Calculated properties

Task: estimate the r²SCAN and r²SCAN+rVV10 result for monoclinic KF·4H₂O (P2₁/c).
Answer: high-frequency dielectric constant 1.90, ionic contribution to the dielectric constant 2.32, RI 1.38, birefringence δ 0.002, normal-incidence reflectivity from ε∞ 0.025 and electronic part of the polarisability (αel) 7.87 Å³ per formula unit

Q: What does r²SCAN give for a (121)-oriented surface of triclinic Ca₁₆HfGe₁₅O₄₈ (P1̄)?
A: The surface energy is 1.4 J/m^2.

Q: What does r²SCAN give for monoclinic Ho₂HgO₄ (C2/m)?
A: The bulk modulus B0 is 129 GPa.

Q: What does r²SCAN give for cubic TiCo₄Pt (F4̄3m)?
A: The zz component of the Ti electric-field-gradient tensor in its principal axis system is 0.00 ×10²¹ V/m², the zz component of the Co electric-field-gradient tensor in its principal axis system is -5.43 ×10²¹ V/m², the ηQ(Co) is 0.00, the modulus of the cobalt nuclear quadrupole coupling e²Qq/h is 55.2 MHz, the maximum cobalt nuclear quadrupole resonance (NQR) frequency is 11.8 MHz and the zz component of the Pt electric-field-gradient tensor in its principal axis system is 0.00 ×10²¹ V/m².